First-principles data

BaCu2GeS4 [P3121], interstitial H, in the growth that favours it most
functional: r2SCAN with HSE06 band edges
remark: further charges may be stable
formation energy in the +1 charge state with the Fermi level at the valence band maximum: 0.76 eV
formation energy in the 0 charge state with the Fermi level at the valence band maximum: 1.85 eV
formation energy in the -1 charge state with the Fermi level at the valence band maximum: 2.89 eV

PdAg₂BaF₆ [C2/m], F-site O (O_F), lattice site 8j, frac. coords. 0.08 0.26 0.37, grown under conditions where the defect forms most readily
functional: r2SCAN with HSE06 band edges
formation energy in the +1 charge state with the Fermi level at the valence band maximum: 0.32 eV
formation energy in the 0 charge state with the Fermi level at the valence band maximum: 1.19 eV
formation energy in the -1 charge state with the Fermi level at the valence band maximum: 2.97 eV

In₂ZnTe₃Se [P1], Te vacancy (V_Te), Wyckoff site 1a, (x, y, z) = (0.64, 0.14, 0.26), atomic chemical potentials minimizing the defect formation energy
functional: r2SCAN+rVV10 with HSE06 band edges
formation energy in the +2 charge state with the Fermi level at the valence band maximum: 1.22 eV
formation energy in the +1 charge state with the Fermi level at the valence band maximum: 2.20 eV
formation energy in the 0 charge state with the Fermi level at the valence band maximum: 1.60 eV
formation energy in the -1 charge state with the Fermi level at the valence band maximum: 3.13 eV
formation energy in the -2 charge state with the Fermi level at the valence band maximum: 4.44 eV
formation energy in the -3 charge state with the Fermi level at the valence band maximum: 6.79 eV

chalcopyrite zinc germanium phosphide, interstitial P (Pᵢ), in the growth environment that most promotes this defect
functional: r2SCAN with HSE06 band edges
formation energy in the -3 charge state with the Fermi level at the valence band maximum: 9.11 eV

1T-platinum disulfide, H interstitial (Hᵢ), in the growth environment that most promotes this defect
functional: r2SCAN+rVV10 with HSE06 band edges
remark: further charges may be stable
formation energy in the +1 charge state with the Fermi level at the valence band maximum: 0.84 eV
formation energy in the 0 charge state with the Fermi level at the valence band maximum: 1.75 eV
formation energy in the -1 charge state with the Fermi level at the valence band maximum: 2.53 eV

In₂C₃N₆ [R3̄c], N-site P (P_N), assuming phase equilibrium with the bulk decomposition products
functional: r2SCAN with HSE06 band edges
remark: further charges may be stable
formation energy in the +3 charge state with the Fermi level at the valence band maximum: 1.45 eV
formation energy in the +2 charge state with the Fermi level at the valence band maximum: 1.62 eV
formation energy in the +1 charge state with the Fermi level at the valence band maximum: 2.35 eV
formation energy in the 0 charge state with the Fermi level at the valence band maximum: 3.37 eV
formation energy in the -1 charge state with the Fermi level at the valence band maximum: 7.03 eV

ZrInCuSe₃ [Cmcm], In vacancy (V_In), in the growth environment that most promotes this defect
functional: r2SCAN with HSE06 band edges
formation energy in the 0 charge state with the Fermi level at the valence band maximum: 0.12 eV
formation energy in the -1 charge state with the Fermi level at the valence band maximum: 0.12 eV

CoAsS [Pmn21], O on S's site, in the growth that favours it most
functional: r2SCAN with HSE06 band edges
formation energy in the 0 charge state with the Fermi level at the valence band maximum: 1.11 eV

BaTe₄O₉ [C2/c], Ba vacancy (V_Ba), in the growth environment that most promotes this defect
functional: r2SCAN with HSE06 band edges
remark: further charges may be stable
formation energy in the 0 charge state with the Fermi level at the valence band maximum: 3.14 eV
formation energy in the -2 charge state with the Fermi level at the valence band maximum: 5.34 eV

ordered Mg₀.₅Hg₀.₅Se [P4̄m2], Mg-site Al (Al_Mg), in the growth environment that most promotes this defect
functional: r2SCAN+rVV10 with HSE06 band edges
formation energy in the +1 charge state with the Fermi level at the valence band maximum: -1.14 eV
formation energy in the 0 charge state with the Fermi level at the valence band maximum: 0.36 eV

GaMg₂SbN₄ [Pmn2₁], Mg-on-Ga antisite defect (Mg_Ga), assuming phase equilibrium with the bulk decomposition products
functional: r2SCAN with HSE06 band edges
remark: further charges may be stable
formation energy in the 0 charge state with the Fermi level at the valence band maximum: 1.43 eV
formation energy in the -1 charge state with the Fermi level at the valence band maximum: 2.15 eV

AlIn₂N₃ [Cmc2₁], Al-site Mg (Mg_Al), assuming phase equilibrium with the bulk decomposition products
functional: r2SCAN with HSE06 band edges
remark: further charges may be stable
formation energy in the 0 charge state with the Fermi level at the valence band maximum: 1.97 eV
formation energy in the -1 charge state with the Fermi level at the valence band maximum: 2.54 eV